| compound | symmetry | case | theory | remark | result |
|---|---|---|---|---|---|
| 3R-WS2 | R3m | holes | PBEsol on HSE06 bands | The mobility isn't shown to be converged with the carriers' mesh of wavevectors | effective density of states at 300 K 1.2 ×10¹⁹ per cm³; modelled Seebeck coefficient at 1e18 per cm3 at 300 K 390 μV/K; modelled highest power factor at 300 K 31 μW/(cm K²); electronic permittivity 10.0; static permittivity 10.0 |
| Zr3GeO8 | I-42m | electrons | PBEsol on HSE06 bands + spin-orbit coupling | Along at least one direction, the mobility isn't converged; The power factor isn't converged with the carriers' mesh of wavevectors | effective density of states at 300 K 10 ×10¹⁹ per cm³; modelled Seebeck coefficient at 1e18 per cm3 at 300 K -570 μV/K; electronic permittivity 4.50; static permittivity 23.9; highest phonon energy 99 meV |